Simulation summary

Crystal & Symmetry & System & Theory & Li vacancy migration barrier along the lowest-energy path (machine-learning potential) [eV] \\
\hline
LiTlO2 & I41/amd & ion: Li, by: vacancy, directions: 1 & a learned potential (on structures that it relaxed and DFT didn't) & 0.35 \\